First-principles data

A neutral vacancy on the Sn sublattice in Ca2O4Sn (Pbam, #55) (in the tin-rich limit) was studied in DFT-r2SCAN, where its Δμ_tot equals 0.0 μ_B.
Within r2SCAN+rVV10, a neutral vacancy on the Ge sublattice in GeO8S2 (C2/c, #15) (in the germanium-rich limit) is found to have a Δμ_tot of 0.0 μ_B.
A neutral vacancy on the Fe sublattice in mullite-type Bi2Fe4O9 (Wyckoff 4e, x = 0, y = 0, z = 0.26, iron-rich growth conditions) was studied in r2SCAN+U, where its Δμ_tot equals 4 μ_B.